DFT results

Q: What does DFT-r2SCAN give for tetragonal La15In4Al (space group P4/mmm, tetragonal)?
A: The shear modulus is 21.8 GPa, the Young's modulus is 54.6 GPa, the Poisson ratio is 0.25, the density is 6.59 g/cm³, the hydrostatic bulk modulus is 36.8 GPa and the universal anisotropy index is 0.17.